| Crystal | Space group | Theory | Bulk modulus B0 [GPa] |
|---|---|---|---|
| K₃VO₈C | Cm | r²SCAN | 32 |